trigonal TiMo₂Se₆ (titanium molybdenum selenide) [P3m1], biaxial ε∥ = -0.5%, (0001) plane
functional: LDA
density of states within about 0.2 eV of the Fermi level: 0.172 states/eV per atom
energy relative to the unstrained cell: 0.626 meV/atom
mean in-plane stress, positive in tension: -1.030 GPa

PrMn2Si2 [I4/mmm]
functional: GGA-PBEsol
magnetic moment: 1.01 μB per atom